Simulation summary

Formula, Space group, System, Functional, Remark, Result
monoclinic HfO2, P21/c, Ba on Hf's site next to Mg on Hf's site, PBE0, the host may rearrange around Ba_Hf–Mg_Hf(0); the host may rearrange around Ba_Hf–Mg_Hf(-2), E(0/-2) - E_VBM 1.61 eV
ZnAlON, "Pmc2₁, orthorhombic", Si-for-Al substitution (Si_Al), HSE06 hybrid DFT, -, E(+1/0) - E_VBM 3.40 eV; donor ionization energy (+1/0) 0.05 eV
tin niobate (SnNb₂O₆), "C2/c, monoclinic", "O vacancy defect (Vac_O), 8f site at (0.07, 0.08, 0.59)", r2SCAN with HSE06 band edges, further charges may be stable, E(+2/0) - E_VBM 1.76 eV
indium selenide In₆Se₇, "P2₁/m, monoclinic", "P-for-Se substitution (P_Se), site multiplicity 2, Wyckoff letter e, coordinates 0.24 0.25 0.23", HSE06 hybrid DFT, -, acceptor ionization energy (0/-1) 0.00 eV; E_CBM - E(0/-1) 0.31 eV
beta-dizinc pyrophosphate, -, "O vacancy defect (Vac_O), Wyckoff position 8j (0.22, 0.15, 0.22)", DD-RSH-CAM, further charges may be stable, E(+2/0) - E_VBM 4.81 eV; E_CBM - E(+2/0) 3.44 eV
GaTeCl, "Pnnm, orthorhombic", Ga vacancy defect (Vac_Ga), r2SCAN+rVV10 with HSE06 band edges, further charges may be stable, E(-2/-3) - E_VBM 2.16 eV; E_CBM - E(-2/-3) 0.87 eV
lithium ditungstate (Li₂W₂O₇), "P-1, triclinic", "O vacancy defect (Vac_O), on the 2i (0.08, 0.71, 0.87) site", HSE06 hybrid DFT, -, E(+2/+1) - E_VBM 3.21 eV; E_CBM - E(+2/+1) 1.90 eV; E(+1/0) - E_VBM 4.48 eV; donor ionization energy (+1/0) 0.63 eV
romarchite (tin(II) oxide), -, K-for-Sn substitution next to a Ga-for-Sn substitution (K_Sn–Ga_Sn), HSE06 hybrid DFT, -, E(0/-2) - E_VBM 0.46 eV; E_CBM - E(0/-2) 0.15 eV
AuAlTe2, Ibam, Mg on Al's site, r2SCAN+rVV10 with HSE06 band edges, -, acceptor ionization energy (0/-1) 0.05 eV; E_CBM - E(0/-1) 1.35 eV
InAsSe₃, "Cmc2₁, orthorhombic", "Se vacancy defect (Vac_Se), Wyckoff site 4a, x = 0, y = 0.08, z = 0.34", DD-RSH-CAM, further charges may be stable, E(+2/0) - E_VBM 1.02 eV; E_CBM - E(+2/0) 0.23 eV; E(0/-2) - E_VBM 1.12 eV; E_CBM - E(0/-2) 0.13 eV
Cu₂ZnSnSe₃S, "P1, triclinic", "Mg-for-Cu substitution (Mg_Cu), Wyckoff site 1a, x = 0, y = 0, z = 0", r2SCAN with HSE06 band edges, -, E(+1/0) - E_VBM 0.90 eV; donor ionization energy (+1/0) 0.01 eV
GeSiS3, P21/c, interstitial Si, HSE06 hybrid DFT, -, acceptor ionization energy (0/-1) 2.21 eV; E_CBM - E(0/-1) 0.69 eV; E(-1/-2) - E_VBM 2.56 eV; E_CBM - E(-1/-2) 0.33 eV
w-BN, P63mc, B on N's site, HSE06 hybrid DFT, -, E(+2/+1) - E_VBM 0.12 eV; E_CBM - E(+2/+1) 6.41 eV; E(+1/0) - E_VBM 1.23 eV; donor ionization energy (+1/0) 5.30 eV; acceptor ionization energy (0/-1) 2.29 eV; E_CBM - E(0/-1) 4.24 eV
Sc₂TeSe₂, "Immm, orthorhombic", Sc vacancy defect (Vac_Sc), r2SCAN+rVV10 with HSE06 band edges, -, E(+1/-3) - E_VBM 0.23 eV; E_CBM - E(+1/-3) 1.10 eV
CsTeSe3, P21/c, "Br on Se's site, site 4e at 0.35 0.01 0.71", r2SCAN+rVV10 with HSE06 band edges, further charges may be stable, E(+1/-1) - E_VBM 0.35 eV; E_CBM - E(+1/-1) 0.95 eV
Ge₇Si₉, "Pm, monoclinic", "B-for-Ge substitution (B_Ge), on the 1b lattice site at 0.38, 0.5, 1.0", r2SCAN with HSE06 band edges, -, acceptor ionization energy (0/-1) 0.02 eV; E_CBM - E(0/-1) 0.97 eV
InGaZnO glass (atomic ratio In:Ga:Zn:O = 14.3:14.3:14.3:57.1), -, "Nb-for-In substitution (Nb_In), site-averaged", HSE06 hybrid DFT, this method failed its lab check; a learned potential made the glass; only 1 of 6 sites gave a value, E(+2/+1) - E_VBM 2.90 eV; E_CBM - E(+2/+1) -0.13 eV
Ac₃Si₂S₈I, "C2/c, monoclinic", "F-for-S substitution (F_S), 8f site at (0.07, 0.15, 0.54)", r2SCAN+rVV10 with HSE06 band edges, -, E(+1/-1) - E_VBM 2.76 eV; E_CBM - E(+1/-1) 1.24 eV
2H-molybdenum(IV) sulfide, "P6₃/mmc, hexagonal", Re-for-Mo substitution next to a Cl-for-S substitution (Re_Mo–Cl_S), r2SCAN meta-GGA, -, E(+2/+1) - E_VBM -0.08 eV; E(+1/0) - E_VBM 0.39 eV
mercury zinc sulfide HgZnS₂, "P-4m2, tetragonal", S vacancy defect (Vac_S), r2SCAN with HSE06 band edges, further charges may be stable, E(+2/0) - E_VBM 0.67 eV; E_CBM - E(+2/0) 0.86 eV
Ba4Hf3O10, I4/mmm, interstitial Hf, HSE06 hybrid DFT, -, E(+4/+2) - E_VBM 4.64 eV; E_CBM - E(+4/+2) 0.55 eV
AgScP2S6, P-31c, Sc vacancy, r2SCAN+rVV10 with HSE06 band edges, further charges may be stable, E(-2/-3) - E_VBM 2.09 eV; E_CBM - E(-2/-3) 0.87 eV
barium tin tetrafluoride (BaSnF₄), "P4/nmm, tetragonal", "F vacancy defect (Vac_F), 2c position, (x, y, z) = (0.25, 0.25, 0.81)", r2SCAN+rVV10 with HSE06 band edges, -, E(+1/0) - E_VBM 3.50 eV; donor ionization energy (+1/0) 0.91 eV; acceptor ionization energy (0/-1) 4.22 eV; E_CBM - E(0/-1) 0.18 eV
silver niobium sulfide Ag₃NbS₄, "P-43m, cubic", Ti-for-Nb substitution (Ti_Nb), r2SCAN+rVV10 with HSE06 band edges, further charges may be stable, acceptor ionization energy (0/-1) 0.38 eV; E_CBM - E(0/-1) 2.18 eV
neodymium metaborate (NdB₃O₆), "C2/c, monoclinic", "B vacancy defect (Vac_B), site multiplicity 4, Wyckoff letter e, coordinates 0 0.78 0.25", HSE06 hybrid DFT, 4f levels left out, E(+3/+2) - E_VBM 0.14 eV; E_CBM - E(+3/+2) 7.24 eV; E(+2/+1) - E_VBM 0.38 eV; E_CBM - E(+2/+1) 7.00 eV; E(+1/-1) - E_VBM 1.84 eV; E_CBM - E(+1/-1) 5.54 eV
Mg₂ZnSe₂S, "Cmc2₁, orthorhombic", H in an interstitial position (Hᵢ), HSE06 hybrid DFT, -, E(+1/-1) - E_VBM 2.15 eV; E_CBM - E(+1/-1) 1.38 eV
Na4GeO4, P-1, Ni on Ge's site, r2SCAN with HSE06 band edges, -, E(+1/0) - E_VBM 1.14 eV; donor ionization energy (+1/0) 3.52 eV; acceptor ionization energy (0/-1) 2.67 eV; E_CBM - E(0/-1) 1.98 eV
KCu₄AsS₄, "P2₁, monoclinic", "Mg-for-Cu substitution (Mg_Cu), Wyckoff site 2a, x = 0.42, y = 0.12, z = 0.87", HSE06 hybrid DFT, further charges may be stable, E(+1/-1) - E_VBM 1.54 eV; E_CBM - E(+1/-1) 0.70 eV
C, Fd-3m, vacancy of C next to interstitial H, r2SCAN meta-GGA, -, E(+1/0) - E_VBM 0.20 eV; acceptor ionization energy (0/-1) 1.90 eV; E(-1/-2) - E_VBM 3.88 eV
HfSiO4, I41/amd, N on O's site next to P on Si's site, HSE06 hybrid DFT, N_O–P_Si(+6) may not be converged; N_O–P_Si(+5) may not be converged; the host may rearrange around N_O–P_Si(+6), E(+6/+5) - E_VBM 0.29 eV; E_CBM - E(+6/+5) 6.95 eV
SrCa(CO₃)₂, "Pmc2₁, orthorhombic", La-for-Sr substitution (La_Sr), HSE06 hybrid DFT, -, E(+1/-1) - E_VBM 5.38 eV; E_CBM - E(+1/-1) 1.41 eV
magnesium cadmium sulfide Mg₅CdS₆, "C2/m, monoclinic", H in an interstitial position (Hᵢ), HSE06 hybrid DFT, -, E(+1/-1) - E_VBM 2.53 eV; E_CBM - E(+1/-1) 0.53 eV